Computed values

## RbVBr6 (#216)
HSE06 results
unit cell volume (32 atoms): 1185 Å³
volume per atom: 37.03 Å³

## TaNb2WCo8 (#156)
HSE06 results
volume of the conventional unit cell (12 atoms): 145.2 Å³

## TiTaGe2 (#25)
PET-OMAD-S (machine-learned potential) results
conventional cell volume: 63.87 Å³
number of atoms in the cell: 4
volume per atom: 15.97 Å³

## KAs3O4Cl2 (#1)
r2SCANh results
conventional cell volume (10 atoms): 215.4 Å³
volume per atom: 21.54 Å³

## YAuSi (#187)
AM05 results
volume of the unit cell: 58.85 Å³
number of atoms in the cell: 3
volume per atom: 19.62 Å³

## NaTeO2Cl (#63)
r2SCAN+U results
volume of the unit cell (Z = 4): 337.8 Å³
volume per atom: 16.89 Å³

## ZnGaAsI (#194)
HSE06+D3 results
volume of the conventional unit cell: 421.4 Å³
number of atoms in the cell: 16

## TlTiSbO6 (#149)
r2SCAN results
unit cell volume: 110.4 Å³
number of atoms in the cell: 9
volume per atom: 12.27 Å³